compound & functional & remark & result \\
\hline
melt-quenched amorphous Ge30As32Te38 (at.%) & r2SCAN+rVV10 & a learned potential made the glass; its conductivities tend to be high & Cahill-Pohl minimum thermal conductivity at 300 K 0.31 W/(m K); Cahill-Pohl minimum thermal conductivity at high temperature 0.31 W/(m K); longitudinal speed of sound 2.59 km/s; transverse speed of sound 1.42 km/s \\
a-B0.5Sc0.5O0.91N0.39 on GaN & r2SCAN with hybrid band edges & a learned potential made the glass & hole barrier -0.019 eV \\